{"compound": "ordered W₀.₅Mo₀.₅O₂", "space_group": "#65", "method": "r2SCAN+U", "remark": "without scattering by spins", "a-axis lattice thermal conductivity κ_lat at 300 K (r2SCAN+U, phonon BTE) [W/m-K]": 25.72, "lattice contribution to the thermal conductivity along b at 300 K (Peierls–Boltzmann equation, r2SCAN with a Hubbard U correction) [W/m-K]": 27.41, "phonon thermal conductivity in the c direction at 300 K from the BTE with r2SCAN+U force constants [W/m-K]": 66.48, "largest principal value of the r2SCAN+U BTE lattice thermal conductivity tensor at 300 K [W/m-K]": 66.48, "average κ_L at 300 K without isotope scattering (r2SCAN+U, phonon BTE) [W/m-K]": 41.15}
{"compound": "NiGaAlO4", "space_group": "P4122", "method": "r2SCAN+U+rVV10", "remark": "without scattering by spins", "a-axis lattice thermal conductivity κ_lat at 300 K (r2SCAN+U, phonon BTE) [W/m-K]": 40.02, "lattice contribution to the thermal conductivity along b at 300 K (Peierls–Boltzmann equation, r2SCAN with a Hubbard U correction) [W/m-K]": 40.02, "phonon thermal conductivity in the c direction at 300 K from the BTE with r2SCAN+U force constants [W/m-K]": 41.74, "average κ_L at 300 K without isotope scattering (r2SCAN+U, phonon BTE) [W/m-K]": 41.36, "largest principal value of the r2SCAN+U BTE lattice thermal conductivity tensor at 300 K [W/m-K]": 41.74}
{"compound": "BaF₂Fe₂O₇P₂", "space_group": "#59", "method": "r2SCAN+U", "remark": "without scattering by spins", "a-axis lattice thermal conductivity κ_lat at 300 K (r2SCAN+U, phonon BTE) [W/m-K]": 1.83, "lattice contribution to the thermal conductivity along b at 300 K (Peierls–Boltzmann equation, r2SCAN with a Hubbard U correction) [W/m-K]": 2.06, "phonon thermal conductivity in the c direction at 300 K from the BTE with r2SCAN+U force constants [W/m-K]": 2.00, "largest principal value of the r2SCAN+U BTE lattice thermal conductivity tensor at 300 K [W/m-K]": 2.06, "average κ_L at 300 K without isotope scattering (r2SCAN+U, phonon BTE) [W/m-K]": 1.97}